DFT results

compound	symmetry	case	functional	result
IrOs₁₁Si₁₂	P3	-	r2SCAN, harmonic, at constant volume	Cv (r2SCAN, harmonic, T = 298 K) 521 J/(mol K)
MnSr₆N₅	P6₃/mcm	-	DFT-r2SCAN	50 K vibrational entropy 35 J/(mol K); 100 K vibrational entropy 114 J/(mol K); 200 K vibrational entropy 251 J/(mol K); 298 K vibrational entropy 349 J/(mol K); 600 K vibrational entropy 544 J/(mol K); 1000 K vibrational entropy 692 J/(mol K)
Zr₂Se₂BrCl	Pmm2	-	r2SCAN+rVV10	E_hull 9 meV per atom; cohesive energy 5.07 eV atom⁻¹; density of states at the Fermi level 0.42 per eV per atom; Sommerfeld constant without mass enhancement 5.88 mJ/(mol K²); crystallographic density Dx 5.07 g/cm^3
Nb₄O₅	P4₂/nmc	-0.8% equibiaxial strain in (110)	PBEsol+DMFT	γel 4.536 mJ/(mol K²)